Calculated properties

* zinc-blende GaSb (F-43m), Sb vacancy: HSE06 (remark: v_Sb(-1) can rearrange into a lower defect; v_Sb can rearrange into a lower defect; shallow levels aren't counted) min. stable charge state -1 e
* ordered Hf₀.₅Zr₀.₅O₂ (No. 7), (Sr_Hf–F_O) defect complex, an ordered alloy: HSE06 (remark: shallow levels aren't counted) min. stable charge state -3 e